Computed values

Ni2C (R-3m, No. 166) / r2SCAN / formation enthalpy: 0.21 eV/atom
disodium hexafluorotitanate (Na2TiF6) (P-31m, No. 162) / B3LYP / calculated maximum gap around the Fermi energy: 7.283 eV / calculated HOMO-LUMO gap: 7.283 eV
SrIn2Se4 (I422, No. 97) / WC / frequency of the lowest Γ-point optical mode (negative values denote imaginary frequencies): 42.31 cm⁻¹
CsRbFeF6 (I-4m2, No. 119) / r²SCAN+U / first-neighbor distance r(Fe–F): 1.77 Å / first-neighbor distance r(Cs–F): 3.09 Å / first-neighbor distance r(Rb–F): 3.09 Å
MgPSeS2 (C2/m, No. 12), phosphorus vacancy, in the growth that favours it most / r²SCAN+rVV10 with HSE06 band edges / defect formation energy at mid-gap: 2.47 eV
CaAuCuGe2 (I-4m2, No. 119) / r2SCAN / N(E) within ~0.2 eV of EF: 0.295 states/eV per atom
SrPdNiAl5 (Imm2, No. 44) / HSE06 (remark: doubtful: it includes the strain energy of another functional's geometry) / formation enthalpy: -0.62 eV/atom
glassy B0.58Na0.18Si0.18Zn0.06O1.38 / r²SCAN+rVV10 (remark: a learned potential made the glass) / site-averaged B Born charge: 2.17 e / site-averaged Na Born charge: 1.10 e / site-averaged O Born charge: -1.56 e / site-averaged Si Born charge: 3.15 e / site-averaged Zn Born charge: 1.98 e
Bi3ScSe6 (P21/m) / r²SCAN + SOC / VB spin splitting: 0.00 meV / k-linear spin-splitting coefficient of the valence band: 0.00 eV Å / conduction-band spin splitting Δc: 0.00 meV / k-linear conduction-band spin-splitting coefficient: 0.00 eV Å
Cd4SSe3 (P-4m2, No. 115) / PET-OMAD-S (machine-learned potential) / compression modulus: 53 GPa
AcOCl (P4/nmm), at 300 K / r2SCAN / κL along a in a single 100 nm grain: 5.4 W/(m·K) / intragranular κ_lat along the b axis (grain size 100 nm): 5.4 W/(m·K) / lattice thermal conductivity κL of an individual 100 nm crystallite along the c axis: 1.5 W/(m·K)
Mg3HgO4 (P4/nmm, No. 129) / SevenNet-0 (machine-learned potential) / compression modulus: 138 GPa
gamma-Ba4Ta2O9 (P6_3/m, No. 176), chlorine-on-oxygen substitution, site 12i at 0.11 0.36 0.61 / HSE06 (remark: further charges may be stable) / (+/0) charge transition level above the VBM: 4.33 eV / (+/0) charge transition level below the CBM: 1.26 eV / (0/−) charge transition level above the VBM: 4.87 eV / (0/−) charge transition level below the CBM: 0.72 eV
V3Zn6Al2Ga (C2/m, No. 12) / r2SCAN / shortest Ga–X distance (X in the first shell): 2.650 Å / d_max from Ga to its first coordination shell: 2.713 Å
lanthanum zinc pentaborate (LaZnB5O10) (P2_1/c, No. 14) / r2SCAN / single-crystal elastic constant C44: 93.4 GPa / single-crystal elastic constant C55: 88.3 GPa / single-crystal elastic constant C66: 87.0 GPa / single-crystal elastic constant C15: 38.1 GPa / single-crystal elastic constant C25: 3.8 GPa / single-crystal elastic constant C35: 7.6 GPa
BaCd2 (Imma, No. 74) / r2SCAN / ħω_p: 2.81 eV / square root of the mean-square Fermi velocity: 4.03 ×10⁵ m/s / resistivity–mean free path product (ρλ): 30.9 ×10⁻¹⁶ Ω m² / lowest free-carrier plasma energy: 2.49 eV / largest principal value of ωp: 3.18 eV / product of bulk resistivity and mean free path (ρ0λ) along the optimal axis: 27.1 ×10⁻¹⁶ Ω m²